First-principles data

1. tetragonal Ga$_2$AlNAs$_2$ in #119: r2SCAN+D3(BJ) (remark: doubtful: it includes the strain energy of another functional's geometry) formation energy -0.30 eV per atom
2. monoclinic Hf$_2$ON$_2$ in #12: evGW0 calculated band gap 3.68 eV